Computed values

| compound | symmetry | method | total magnetic moment [μB/formula unit] |
|---|---|---|---|
| Ta3CdP2S2 | P-6m2 | r2SCAN | 0.00 |